Calculated properties

r2SCAN with HSE06 band edges run on Sm2O2(CN2) [P-3m1], Zr on Sm's site finished: zero-phonon line (ZPL) for hole capture at q = 0 = 4.16 eV, relaxation energy for hole capture in charge state 0 = 0.95 eV, average phonon energy for hole capture in charge state 0 = 68 meV, Huang–Rhys factor (lower bound) for hole capture in the 0 charge state = 13.9, classical hole capture barrier (q = 0) = 2.72 eV, photoluminescence peak energy for radiative recombination of a valence-band hole with the defect in charge state 0 = 3.21 eV
r2SCAN run on Pt₃FeV₂ [Cmmm, no. 65] finished: V spin moment magnitude (with SOC) = 1.74 Bohr magnetons, Fe spin moment magnitude (with SOC) = 3.13 Bohr magnetons